DFT results

Task: estimate the hybrid DFT (HSE06) result for the (100) facet of mullite-type Bi2Ga2Al2O9 (Bi-terminated, with Ga beneath, from the bulk band edges).
Answer: surface EA 1.5 eV

Q: What does DFT (r2SCAN) give for AgZn2Al (space group Pmm2)?
A: The partial DOS of Ag 4d states at E_F per eV and Ag atom is 0.052, the partial DOS of Zn 3d states at E_F per eV and Zn atom is 0.009 and the partial DOS of Al 3p states at E_F per eV and Al atom is 0.27.

Q: What does AMSET without the carriers' screening of phonons (r2SCAN's bands fitted to HSE06's, with spin-orbit coupling) give for Cu2InGaTe4 (space group I-4)?
A: The μ_p at 600 K from AMSET is 103 cm²/Vs, the maximum p-type power factor at 600 K from AMSET is 27.0 μW/(cm K²), the S (AMSET, p = 10¹⁹ cm⁻³, T = 600 K) is 346 μV K⁻¹, the p-type zT_max at 600 K for an assumed κ_lat is 0.94, the hole drift mobility along the second-best axis at T = 600 K from AMSET is 96 cm²/Vs and the intrinsic hole–polar-phonon scattering rate at 600 K is 34.8 per ps.

Q: What does DFT (r2SCAN) give for Ba2Y2CuPtO8 (space group Pnma)?
A: The per-axis rms displacement of Ba atoms from equilibrium at 0 K is 0.037 Å, the per-axis rms displacement of Y atoms from equilibrium at 0 K is 0.034 Å, the per-axis rms displacement of Cu atoms from equilibrium at 0 K is 0.039 Å, the per-axis rms displacement of Pt atoms from equilibrium at 0 K is 0.025 Å and the per-axis rms displacement of O atoms from equilibrium at 0 K is 0.058 Å.

Task: estimate the HSE12s result for CdLa3O (space group Pm-3m).
Answer: isotropic aggregate V_P 4.065 km s⁻¹, shear sound speed (polycrystalline) 2.326 km s⁻¹ and Debye temperature from elastic wave velocities 258.1 K

Q: What does rev-vdW-DF2 give for C9H7As3 (space group P-1) (at a pressure of 4 GPa)?
A: The computed energy gap is 0.4 eV.

Q: What does r2SCAN+rVV10 give for Sr3SiAs4 (space group Pnma)?
A: The cell volume per atom is 27 Å^3/atom.

Q: What does r2SCAN+rVV10 give for hexagonal cadmium telluride?
A: The formation energy relative to the convex hull is 0.0 meV per atom, the atomisation energy per atom is 2.43 eV per atom, the calculated density is 5.75 g cm⁻³ and the E_form (SOC) is -0.506 eV per atom.
In the lab, it shows a density of 5.9 g/cm³ (wurtzite, 300 K). In the lab, CdTe (F-43m) shows a formation enthalpy of -92.5 kJ/mol (single crystal, 298 K). In the lab, CdTe (β, F-43m) shows a cohesive energy of 2.08 eV per atom (298 K).

Q: What does r2SCAN+rVV10 give for BiSb5 (space group Cc)?
A: The elastic constant C46 is 18.8 GPa.

Task: estimate the DFT (r2SCAN) result for BaUO2(PO4)F (space group P21/c).
Answer: per-axis rms displacement of Ba atoms from equilibrium at 298 K 0.117 Å, per-axis rms displacement of U atoms from equilibrium at 298 K 0.078 Å, per-axis rms displacement of P atoms from equilibrium at 298 K 0.084 Å, per-axis rms displacement of O atoms from equilibrium at 298 K 0.119 Å and per-axis rms displacement of F atoms from equilibrium at 298 K 0.114 Å

Q: What does r2SCAN with hybrid band edges give for the 4H-SiC–a-Hf0.7Ca0.3O1.7 interface (remark: a learned potential made the glass)?
A: The valence band lineup (4H-SiC measured from Hf0.7Ca0.3O1.7) is 2.38 eV.

Task: estimate the G0W0@r2SCAN, with spin-orbit coupling where it matters, at 300 K result for KBC5 (space group Pmm2) (start: r²SCAN, carriers: electrons).
Answer: conduction-band density of states mass from G₀W₀ 0.34 m_0